First-principles data

We ran r2SCAN meta-GGA on Au3SnP7 (P21/m) and found that its crystal density is 7.19 g/cm³, its energy relative to the most stable decomposition products is -9 meV/atom and its cohesive energy per atom is 3.52 eV atom⁻¹. When tetragonal cesium lithium cadmium telluride (CsLiCdTe$_{2}$) (#119) is calculated with HSE06 hybrid DFT, the V/N is 35 Å³ per atom.